- ScTiAs (space group I4/mmm): DFT (r2SCAN) largest atomic moment 0.61 μB, magnetisation 0.00 T, size of the spin polarisation at Fermi level 0.00 %, lead of parallel spins over the best other order -28 meV per magnetic atom
- MnGa2 (space group P4/mmm): DFT (r2SCAN) largest atomic moment 3.45 μB, magnetisation 0.00 T, size of the spin polarisation at Fermi level 0.00 %, lead of parallel spins over the best other order -6 meV per magnetic atom
- Sc3Hf3C5 (space group C2/m): DFT (r2SCAN) (remark: the magnetic order is undecided) largest atomic moment 0.03 μB, magnetisation 0.07 T, size of the spin polarisation at Fermi level 14 %
- Bi14Fe12O39 (space group C2): r²SCAN+rVV10 largest atomic moment 3.74 μB, magnetisation 0.00 T, lead of parallel spins over the best other order -270 meV per magnetic atom
- MnSnF4 (space group P-1): r²SCAN+U largest atomic moment 4.25 μB, magnetisation 0.00 T, lead of parallel spins over the best other order -10 meV per magnetic atom
- Ba2YO3 (space group P4/nmm): r²SCAN+rVV10 (remark: the magnetic order is undecided) largest atomic moment 0.08 μB, magnetisation 0.07 T, size of the spin polarisation at Fermi level 58 %
- KTh2Ga2Ge2N2 (space group R-3m): r²SCAN+rVV10 (remark: the magnetic order is undecided) largest atomic moment 0.07 μB, magnetisation 0.02 T, size of the spin polarisation at Fermi level 11 %
- Sr7CoMn4Sb4O24 (space group P1): hybrid DFT (HSE06) largest atomic moment 3.28 μB, magnetisation 0.31 T, lead of parallel spins over the best other order -1 meV per magnetic atom
- NbCoAs (space group Pnma): DFT (r2SCAN) largest atomic moment 0.84 μB, magnetisation 0.23 T, size of the spin polarisation at Fermi level 6 %, lead of parallel spins over the best other order 23 meV per magnetic atom
- β-BiFeO3 (space group Pnma): hybrid DFT (HSE06) largest atomic moment 4.00 μB, magnetisation 0.00 T, lead of parallel spins over the best other order -179 meV per magnetic atom [experiment: BiFeO3 (R3c): saturation magnetisation 0.0013 T (298 K, approximate, epitaxial film of an antiferromagnet); BiFeO3 (perovskite, R3c): ordered moment 3.7 μB (for Fe, neutron diffraction)]
- CrFeGe (space group Pbcm): DFT (r2SCAN) largest atomic moment 2.93 μB, magnetisation 0.00 T, size of the spin polarisation at Fermi level 0.00 %, lead of parallel spins over the best other order -42 meV per magnetic atom
- Sc9Al3O2 (space group P-3m1): DFT (r2SCAN) largest atomic moment 0.24 μB, magnetisation 0.17 T, size of the spin polarisation at Fermi level 13 %, lead of parallel spins over the best other order 6 meV per magnetic atom
- Ti5W3In2 (space group P4/mmm): DFT (r2SCAN) largest atomic moment 1.09 μB, magnetisation 0.00 T, size of the spin polarisation at Fermi level 0.00 %, lead of parallel spins over the best other order -100 meV per magnetic atom
- Ti15S28 (space group P321): r²SCAN+rVV10 (remark: the magnetic order is undecided) largest atomic moment 0.14 μB, magnetisation 0.00 T, size of the spin polarisation at Fermi level 2 %, lead of parallel spins over the best other order 0.0 meV per magnetic atom
- NdFe2Al (space group Pmma): DFT (r2SCAN) (remark: 4f moments left out; the magnetic order is undecided) largest atomic moment 2.53 μB, magnetisation 0.66 T, size of the spin polarisation at Fermi level 4 %, lead of parallel spins over the best other order 1 meV per magnetic atom
- Mg5V6O10F2 (space group P4/mmm): r²SCAN+U largest atomic moment 2.17 μB, magnetisation 0.00 T, lead of parallel spins over the best other order -301 meV per magnetic atom
- CeVO4 (space group I41/amd): r²SCAN+U largest atomic moment 0.89 μB, magnetisation 0.00 T, lead of parallel spins over the best other order -35 meV per magnetic atom
- CoSiTe4 (space group P2/m): r²SCAN+rVV10 largest atomic moment 1.44 μB, magnetisation 0.00 T, size of the spin polarisation at Fermi level 0.00 %, lead of parallel spins over the best other order -17 meV per magnetic atom
- CuZn2(AsO4)2 (space group P-1): r²SCAN+U largest atomic moment 0.72 μB, magnetisation 0.00 T, lead of parallel spins over the best other order -1 meV per magnetic atom
- Pr2CuFeO6 (space group P21/c): r²SCAN+U (remark: 4f moments left out) largest atomic moment 3.77 μB, magnetisation 0.30 T, lead of parallel spins over the best other order -190 meV per magnetic atom
- Nb2MnAl5 (space group P4/nmm): DFT (r2SCAN) largest atomic moment 3.65 μB, magnetisation 0.00 T, size of the spin polarisation at Fermi level 0.00 %, lead of parallel spins over the best other order -76 meV per magnetic atom
- CeIr3B (space group Cm): DFT (r2SCAN) (remark: the magnetic order is undecided) largest atomic moment 0.62 μB, magnetisation 0.05 T, size of the spin polarisation at Fermi level 31 %, lead of parallel spins over the best other order 0.0 meV per magnetic atom
- Lu6MnCo9Si2 (space group P-3m1): DFT (r2SCAN) largest atomic moment 2.88 μB, magnetisation 0.42 T, size of the spin polarisation at Fermi level 22 %, lead of parallel spins over the best other order 10 meV per magnetic atom
- MnFePd6 (space group P4/mmm): DFT (r2SCAN) largest atomic moment 4.15 μB, magnetisation 0.93 T, size of the spin polarisation at Fermi level 45 %, lead of parallel spins over the best other order 66 meV per magnetic atom